First-principles data

Na₈SnGeO₆ in P1 was studied in SevenNet-0 (machine-learned potential), where its unit cell volume equals 263.9 Å³ and its number of formula units Z equals 1.
LiSc₂Ni in P4/mmm was studied in r²SCAN, where its unit cell volume equals 75.35 Å³ and its number of formula units Z equals 1.